Calculated properties

Formula	Space group	Method	Energy below which phonons contribute half of the electrical resistivity at 77 K [meV]
D024 TiPd3	P63/mmc	DFT (r2SCAN)	18
Ba3Al2Sn2	Immm	DFT (r2SCAN)	11
CaIrSi3	I4mm, No. 107	PBEsol+SOC	14
TiW3	Immm, No. 71	DFT (r2SCAN)	18
C14 ZrAl2	P63/mmc, No. 194	DFT (r2SCAN)	21
SrCu2Si2	I4/mmm, No. 139	DFT (r2SCAN)	12
Pd5ZnSe	P4/mmm, No. 123	DFT (r2SCAN)	8.3
ThCoGa	P-62m, No. 189	PBEsol+SOC	13